Formula  Symmetry  Method  Result
Pt5Be4Zn  P4/mmm  r2SCAN meta-GGA  resistivity times mean free path along worst axis 16.2 ×10⁻¹⁶ Ω m²
SnTa<sub>2</sub>V<sub>3</sub>  P6<sub>3</sub>/mmc  r2SCAN meta-GGA  resistivity times mean free path along worst axis 14.0 ×10⁻¹⁶ Ω m²
Ni5Rh5Pt2  C2/m  r2SCAN meta-GGA  resistivity times mean free path along worst axis 10.8 ×10⁻¹⁶ Ω m²; spin polarisation of current 12 %
InZn  P6<sub>3</sub>/mmc  r2SCAN meta-GGA  resistivity times mean free path along worst axis 11.3 ×10⁻¹⁶ Ω m²
MgNbNi<sub>2</sub>Sn<sub>2</sub>  R3m  r2SCAN meta-GGA  resistivity times mean free path along worst axis 72.7 ×10⁻¹⁶ Ω m²
Al<sub>2</sub>Hf<sub>6</sub>Ru  P-62m  r2SCAN meta-GGA  resistivity times mean free path along worst axis 25.5 ×10⁻¹⁶ Ω m²
Mn2Co5SiB2  P4/mbm  r2SCAN meta-GGA  resistivity times mean free path along worst axis 28.3 ×10⁻¹⁶ Ω m²; spin polarisation of current 51 %
F<sub>10</sub>Sr<sub>4</sub>Yb  I4/mmm  r2SCAN meta-GGA  resistivity times mean free path along worst axis 535 ×10⁻¹⁶ Ω m²
TiV5Mo2  I4/mmm  r2SCAN meta-GGA  resistivity times mean free path along worst axis 6.34 ×10⁻¹⁶ Ω m²; spin polarisation of current 9 %
Ag<sub>3</sub>Ca<sub>4</sub>Sn  R-3m  r2SCAN meta-GGA  resistivity times mean free path along worst axis 20.5 ×10⁻¹⁶ Ω m²
Ba4PtAg  C2/c  r2SCAN+rVV10  resistivity times mean free path along worst axis 39.4 ×10⁻¹⁶ Ω m²; spin polarisation of current 18 %
Sr2MnPd3Sn4  P-4m2  r2SCAN meta-GGA  resistivity times mean free path along worst axis 66.6 ×10⁻¹⁶ Ω m²
AgCoTe<sub>2</sub>  R-3m  r2SCAN+rVV10  resistivity times mean free path along worst axis 48.2 ×10⁻¹⁶ Ω m²
Ag<sub>4</sub>Al<sub>2</sub>Mg<sub>3</sub>  C2/m  r2SCAN meta-GGA  resistivity times mean free path along worst axis 18.1 ×10⁻¹⁶ Ω m²
YbAgGe  P-62m  r2SCAN meta-GGA  resistivity times mean free path along worst axis 22.5 ×10⁻¹⁶ Ω m²; spin polarisation of current 27 %
AlAu<sub>3</sub>Sc  C2/m  r2SCAN meta-GGA  resistivity times mean free path along worst axis 41.6 ×10⁻¹⁶ Ω m²